DFT results

| Compound | Symmetry | Method | Result |
|---|---|---|---|
| NiAs-type IrSn | P63/mmc | MACE-MPA-0 (machine-learned potential) | volume of the unit cell (Z = 2) 79.81 Å³ |
| La3Sc4Ga4 | Immm | DFT-r2SCAN | conventional cell volume (Z = 2) 555.1 Å³ |
| Yb4Ru7Sb6 | Im-3m | DFT-r2SCAN | unit cell volume (34 atoms) 650.8 Å³ |
| NbMoS4 | R3m | PBE+D3(BJ) | volume of the unit cell (hexagonal axes, 18 atoms) 317.8 Å³ |